tetragonal Y2Ni4Ga3Sn (space group P-4m2) was studied in r2SCAN, where its mean Bader charge (Y) equals 1.76 e, its mean Bader charge (Ni) equals -0.71 e, its mean Bader charge (Ga) equals -0.20 e and its mean Bader charge (Sn) equals -0.09 e.

Within r2SCAN, ZrTaO4 (space group P21/c) is found to have a mean Bader charge (Zr) of 2.56 e, a mean Bader charge (Ta) of 2.78 e and a mean Bader charge (O) of -1.34 e.

Within r2SCAN, orthorhombic Rh3Pt3Zn2 (space group Pmmm) is found to have a mean Bader charge (Rh) of -0.05 e, a mean Bader charge (Pt) of -0.41 e and a mean Bader charge (Zn) of 0.70 e.

monoclinic Bi3GaO6 (space group P2_1/c) was studied in r2SCAN, where its mean Bader charge (Bi) equals 1.89 e, its mean Bader charge (Ga) equals 1.99 e and its mean Bader charge (O) equals -1.28 e.

Within r2SCAN+rVV10, monoclinic ZnAl2Te2Se2 (space group C2) is found to have a mean Bader charge (Zn) of 0.71 e, a mean Bader charge (Al) of 2.11 e, a mean Bader charge (Te) of -1.14 e and a mean Bader charge (Se) of -1.33 e.

orthorhombic ZrZn5 (space group Cmmm) was studied in r2SCAN, where its mean Bader charge (Zr) equals 1.33 e and its mean Bader charge (Zn) equals -0.27 e.

monoclinic RbPaOSe2 (space group P2_1/m) was studied in r2SCAN+rVV10, where its mean Bader charge (Rb) equals 0.85 e, its mean Bader charge (Pa) equals 2.43 e, its mean Bader charge (O) equals -1.11 e and its mean Bader charge (Se) equals -1.08 e.

rhombohedral Li3SrOsN3 (space group R-3) was studied in r2SCAN, where its mean Bader charge (Li) equals 0.86 e, its mean Bader charge (Sr) equals 1.46 e, its mean Bader charge (Os) equals 0.93 e and its mean Bader charge (N) equals -1.66 e.

hexagonal Nb3NiAl3Si2 (space group P-62m) was studied in r2SCAN, where its mean Bader charge (Nb) equals 0.75 e, its mean Bader charge (Ni) equals -2.97 e, its mean Bader charge (Al) equals 1.67 e and its mean Bader charge (Si) equals -2.15 e.

Within r2SCAN, cubic Nd2Sn2O7 (space group Fd-3m) is found to have a mean Bader charge (Nd) of 2.24 e, a mean Bader charge (Sn) of 2.57 e and a mean Bader charge (O) of -1.37 e.

hexagonal BaPdZn (space group P6_3/mmc) was studied in r2SCAN, where its mean Bader charge (Ba) equals 1.23 e, its mean Bader charge (Pd) equals -1.09 e and its mean Bader charge (Zn) equals -0.14 e.

orthorhombic Ti4SiC2 (space group Cmcm) was studied in r2SCAN, where its mean Bader charge (Ti) equals 1.43 e, its mean Bader charge (Si) equals -1.67 e and its mean Bader charge (C) equals -2.03 e.

rhombohedral KTlB2Br8 (space group R-3) was studied in r2SCAN+rVV10, where its mean Bader charge (K) equals 0.87 e, its mean Bader charge (Tl) equals 0.75 e, its mean Bader charge (B) equals 1.53 e and its mean Bader charge (Br) equals -0.58 e.

Within r2SCAN, tetragonal AgZnIn (space group P4/nmm) is found to have a mean Bader charge (Ag) of -0.49 e, a mean Bader charge (Zn) of 0.18 e and a mean Bader charge (In) of 0.31 e.

CsPtAtO6 (space group P312) was studied in r2SCAN, where its mean Bader charge (Cs) equals 0.93 e, its mean Bader charge (Pt) equals 1.75 e, its mean Bader charge (At) equals 3.05 e and its mean Bader charge (O) equals -0.96 e.

Within r2SCAN, rhombohedral PbCd(SeO4)2 (space group R-3) is found to have a mean Bader charge (Pb) of 1.55 e, a mean Bader charge (Cd) of 1.46 e, a mean Bader charge (Se) of 2.93 e and a mean Bader charge (O) of -1.11 e.